Simulation summary

compound & space group & method & remark & net moment [μB per atom] \\
\hline
PdZrCl6 & No. 2 & HSE06+D3 & - & 0.0 \\
RbNa2As & No. 225 & r2SCAN meta-GGA & - & 0.0 \\
Ti6SbSe & No. 200 & GGA-PBE & - & 0.0 \\
silver(I) selenide & No. 119 & GGA-PBE & - & 0.0 \\
NdRe6Si2 & I4/mmm & r2SCAN meta-GGA & 4f moments left out & 0.0 \\
LaScZr & No. 160 & r2SCAN meta-GGA & - & 0.0 \\
LiNbO3-type manganese(II) titanate & - & GGA-PBE & - & 0.0 \\
CoSn-type RhPb & - & r2SCAN meta-GGA & - & 0.0 \\
Ba3Ag2 & No. 65 & r2SCAN meta-GGA & - & 0.2 \\
potassium trichlorostannate & No. 162 & r2SCAN+rVV10 & - & 0.0 \\
Li3Zn & No. 115 & r2SCAN meta-GGA & - & 0.0 \\
B2 PtAl & - & r2SCAN meta-GGA & - & 0.0 \\
NaCdO & No. 129 & HSE06 hybrid DFT & - & 0.0 \\
Na2TmScO4 & No. 166 & r2SCAN meta-GGA & 4f moments left out & 0.0 \\
Rb2LiVO4 & No. 7 & r2SCAN+rVV10 & - & 0.0 \\
Zr2SnC MAX phase & P63/mmc & r2SCAN meta-GGA & - & 0.0 \\